DFT results

MgB in R-3m, rhombohedral was studied in r2SCAN, where its bulk modulus equals 95 GPa.

Within r2SCAN, AuOF in R-3, rhombohedral (temp. 300 K) is found to have a lattice thermal conductivity of 3.0 W/(m K), an isotopically pure lattice thermal conductivity of 3.0 W/(m K), a lattice thermal conductivity in 100 nm grains of 1.8 W/(m K), a lattice thermal diffusivity of 1.6 mm²/s, an isochoric heat capacity of 1.82 MJ/(m³ K) and a heat capacity weighted anharmonic linewidth percent of frequency of 1.9.

Within r2SCAN, EuCuGa3 in I4mm, tetragonal is found to have an elastic constant (C11) of 134 GPa, an elastic constant (C12) of 23.2 GPa, an elastic constant (C13) of 60.4 GPa, an elastic constant (C33) of 114 GPa, an elastic constant (C44) of 49.7 GPa and an elastic constant (C66) of 42.8 GPa.

Lu2Ni2In in Cmmm, orthorhombic was studied in r2SCAN, where its shear modulus equals 43.6 GPa, its Young's modulus equals 113 GPa, its Poisson ratio equals 0.29, its density equals 10.2 g/cm³, its hydrostatic bulk modulus equals 91.4 GPa and its universal anisotropy index equals 0.96.

CaFe2O4-type NaTi2O4 was studied in r2SCAN+U, where its calculated whole band gap of the insulating spin equals 3.98 eV.

Within HSE06, MgAgInTe3 in Cm, monoclinic (at the lattice parameters of MgAgGaTe3) is found to have a calculated smallest direct gap of 1.388 eV.

InAsS in C2/m, monoclinic was studied in M08-SO, where its calculated smallest direct gap equals 3.912 eV.

zirconium dialuminide in P6/mmm, hexagonal (-3% [1-100] uniaxial strain) was studied in vdW-DF3-opt2, where its lowest optical phonon at the zone centre (negative if imaginary) equals 136.8 cm⁻¹.

Within r2SCAN, MgPt9Sn2 in P4/mmm, tetragonal is found to have a mean Bader basin volume (Mg) of 5.0 Å³, a mean Bader basin volume (Pt) of 17.7 Å³ and a mean Bader basin volume (Sn) of 13.4 Å³.

Within r2SCAN, HfZrCo4 in F-43m, cubic is found to have a formation energy of -0.24 eV/atom.

Cs4Cd2SnSi in Amm2, orthorhombic was studied in PET-OMat-S (machine-learned potential), where its lowest optical phonon at the zone centre (negative if imaginary) equals 29.72 cm⁻¹.

Y3Ag4Sn2Si2 in Immm, orthorhombic was studied in r2SCAN, where its plasma frequency equals 2.92 eV, its rms Fermi velocity equals 5.54 ×10⁵ m/s, its resistivity times mean free path equals 35.2 ×10⁻¹⁶ Ω m², its lowest plasma frequency equals 1.96 eV, its highest plasma frequency equals 3.97 eV and its resistivity times mean free path along best axis equals 20.5 ×10⁻¹⁶ Ω m².